Computed values

| Crystal | Symmetry | Theory | Result |
|---|---|---|---|
| Ag6AlPb | Pmm2, #25 | LDA | cell volume V (Z = 1) 137.3 Å³ |
| CoLiMgPb | F-43m, #216 | PBEsol | cell volume V 253.1 Å³; number of atoms in the cell 16; volume per atom 15.82 Å³ |
| tetrafluorogermane | I4_1/amd, #141 | r²SCAN+rVV10 | cell volume V (Z = 4) 304.0 Å³; volume per atom 15.20 Å³ |
| BaPdSiGe2 | I4mm | r2SCAN | cell volume V 210.8 Å³; number of formula units Z 2; volume per atom 21.08 Å³ |
| AsLa2N | R-3m, #166 | PBEsol | cell volume V (hexagonal axes, Z = 3) 273.5 Å³ |
| full-Heusler GeMnRh2 | - | MS2 | cell volume V (16 atoms) 216.8 Å³ |
| Au2Ca2O3 | Cmcm, #63 | r2SCAN | cell volume V 454.7 Å³; number of atoms in the cell 28 |
| Bi5InSr2 | Cmmm, #65 | r²SCAN+SOC | cell volume V (16 atoms) 514.3 Å³ |
| C4H7ONICl | P-1, #2 | r²SCAN+rVV10 | cell volume V (Z = 2) 350.1 Å³; volume per atom 11.67 Å³ |
| Ge3Si3VW2 | Cm, #8 | r2SCAN | cell volume V (Z = 2) 251.9 Å³; volume per atom 13.99 Å³ |
| 2H-SnS2 | P-3m1 | PBE+D3(BJ) | cell volume V (3 atoms) 67.28 Å³ |
| CaF6Th | Fm-3m, #225 | HSE06 | cell volume V 727.0 Å³; number of formula units Z 4; volume per atom 22.72 Å³ |